## orthorhombic Ru4Zr2HfGe4 in No. 71
r²SCAN+rVV10 results
average volume per atom: 16.3 A^3/atom

## tetragonal W7Si3 in No. 129
r2SCAN meta-GGA results
average volume per atom: 14.8 A^3/atom